First-principles data

Compound, Symmetry, Theory, Result
Al1 Ga1 Mg1 Pt2, "Fmm2, No. 42", PET-MAD-S 1.6 (machine-learned potential), unit-cell volume (80 atoms) 1339 Å³
Ga1 In4 N5, "R3m, No. 160", PET-OMat-S (machine-learned potential), unit-cell volume (hexagonal axes) 457.1 Å³; number of formula units Z 3
1T-PtSe2, "P-3m1, No. 164", PBE+D3(BJ), unit-cell volume (Z = 1) 59.30 Å³
Ag3BiF6, P21/c, r²SCAN+rVV10, unit-cell volume (20 atoms) 306.8 Å³
CaAuCuGe2, I-4m2, DFT-HSE06, unit-cell volume (10 atoms) 190.7 Å³
Al2 As1 B4 N5, "P3m1, No. 156", PBE+D3(BJ), unit-cell volume 127.6 Å³; number of atoms in the cell 12
Al8 La3 Sr1, "R3m, No. 160", DFT-r2SCAN, unit-cell volume (hexagonal axes) 812.9 Å³; number of atoms in the cell 36
Pd3Al, I4/mmm, DFT-r2SCAN, unit-cell volume 116.8 Å³; number of atoms in the cell 8
F6 Si1 Sn1, "P3, No. 143", DFT-r2SCAN, unit-cell volume 107.8 Å³; number of formula units Z 1
C10H18BF3NO3PS, "P-1, No. 2", r²SCAN+rVV10, unit-cell volume 720.5 Å³; number of atoms in the cell 76
KBaNbS4, Pnma, HSEsol, unit-cell volume 788.5 Å³; number of atoms in the cell 28
Mg1 Se4 Sm2, "Fd-3m, No. 227", DFT-r2SCAN, unit-cell volume 1645 Å³; number of atoms in the cell 56
w-AlN, -, MACE-MPA-0 (machine-learned potential), unit-cell volume (Z = 2) 42.71 Å³; volume per atom 10.68 Å³
IrCo5, P-62m, DFT-PBEsol, unit-cell volume 66.38 Å³; number of formula units Z 1; volume per atom 11.06 Å³
S6 Se1 Sn2 Ta2 Te1, "P3m1, No. 156", rVV10, unit-cell volume 280.6 Å³; number of formula units Z 1; volume per atom 23.38 Å³
2H-CuScO2, -, DFT-PBEsol, unit-cell volume 100.2 Å³; number of formula units Z 2